Calculated properties

Crystal & Symmetry & Method & Remark & Formation energy per atom [eV/atom] \\
\hline
LaGeTe3 & P2_1/c & r²SCAN+rVV10 & - & -1.0 \\
In5GaP5Sb & Pmm2 & PBEsol+D3(BJ) & doubtful: it includes the strain energy of another functional's geometry & -0.1 \\